{"compound": "LiPt₂", "space_group": "Fd-3m", "method": "CHGNet 0.3.0 (machine-learned potential)", "cell volume V [Å³]": 413.6, "number of formula units Z": 8}
{"compound": "Mg₃ZnGe₂O₈", "space_group": "R-3m", "method": "rigid-ion Morse (force field)", "unit cell volume (hexagonal axes) [Å³]": 432.0, "number of formula units Z": 3, "volume per atom [Å³]": 10.29}